First-principles data

compound, symmetry, functional, result
orthorhombic Cu8 In2 Zn1, #71, DFT-r2SCAN, unscreened plasma energy of free electrons 7.49 eV; least unscreened plasma energy over polarisations 6.59 eV; lowest plasmon 11.98 eV; plasmonic quality −ε1/ε2 at 633 nm 2.5; sunlight absorbed by an opaque piece 20 %; daylight through a 10 nm film 42 %
ScRhGe, P-62m, DFT-r2SCAN, unscreened plasma energy of free electrons 4.07 eV; least unscreened plasma energy over polarisations 1.55 eV; lowest plasmon 7.51 eV; sunlight absorbed by an opaque piece 45 %; daylight through a 10 nm film 30 %; width of hyperbolic range 0.50 eV